Simulation summary

## Co2Sn3 (C2/c)
r2SCAN results
log-log slope of magnetic moment versus volume: 5.18
K: 88.6 GPa

## YCo3Cu2 (P6/mmm)
r2SCAN results
log-log slope of magnetic moment versus volume: 0.75
K: 127 GPa

## K2NaNiF6 (I4/mmm)
r²SCAN+U results
log-log slope of magnetic moment versus volume: 0.15
K: 52.7 GPa

## CrRh5Pt2 (I4/mmm)
r2SCAN results
log-log slope of magnetic moment versus volume: 2.82
K: 252 GPa

## Er2Mg (I4/mmm)
r2SCAN results
remark: 4f moments left out
log-log slope of magnetic moment versus volume: 0.25
K: 43.9 GPa

## Tm2Co7B3 (P6/mmm)
r2SCAN results
remark: 4f moments left out
log-log slope of magnetic moment versus volume: 1.09
K: 198 GPa

## HfMnCo (Imma)
r2SCAN results
log-log slope of magnetic moment versus volume: 1.40
K: 135 GPa

## Sr4Zn3Ga (Pmm2)
r2SCAN results
log-log slope of magnetic moment versus volume: -1.59
K: 28.1 GPa

## Mn2Ni3Pt2 (C2/m)
r2SCAN results
log-log slope of magnetic moment versus volume: 1.02
K: 178 GPa

## Mg5Ti (Pmma)
r2SCAN results
log-log slope of magnetic moment versus volume: 1.39
K: 46.4 GPa

## Heusler ScCo2Sn
r2SCAN results
log-log slope of magnetic moment versus volume: 1.52
K: 126 GPa

## FeCo3Ge (Cmcm)
r2SCAN results
log-log slope of magnetic moment versus volume: 0.70
K: 189 GPa

## MnAlB (C2/m)
r2SCAN results
log-log slope of magnetic moment versus volume: 10.5
K: 140 GPa

## W2O5 (P2/m)
r²SCAN+U results
log-log slope of magnetic moment versus volume: 0.80
K: 207 GPa

## VMnCoIr (Pmmm)
r2SCAN results
log-log slope of magnetic moment versus volume: 0.41
K: 218 GPa

## Co6CuGa5 (Immm)
r2SCAN results
log-log slope of magnetic moment versus volume: 3.67
K: 158 GPa